Computed values

We ran MS-PBEl on NbAu2 (space group P6/mmm) and found that its cell volume is 50.59 Å³, its number of atoms in the cell is 3 and its volume per atom is 16.86 Å³.

When TiAg (space group Pm-3m) is calculated with DFT (LDA), the unit cell volume is 32.81 Å³ and the number of formula units Z is 1.

When MgSn5 (space group Cmmm) is calculated with BEEF-vdW, the conventional cell volume (12 atoms) is 329.7 Å³.

When Ba4CaO5 (space group I4/m) is calculated with DFT (PBEsol), the volume of the unit cell is 384.4 Å³, the number of formula units Z is 2 and the volume per atom is 19.22 Å³.

When Cd3Se2Te (space group Imm2) is calculated with DFT (LDA), the unit cell volume (Z = 2) is 353.1 Å³.

When Mn3Sn (space group P63/mmc) is calculated with DFT (LDA), the cell volume V (8 atoms) is 102.0 Å³.

When AlN is calculated with DFT (PBEsol), the unit cell volume is 42.14 Å³ and the number of formula units Z is 2.

We ran DFT (PBEsol) on CdSn4Se5 (space group I4/m) and found that its cell volume V is 512.5 Å³, its number of atoms in the cell is 20 and its volume per atom is 25.62 Å³.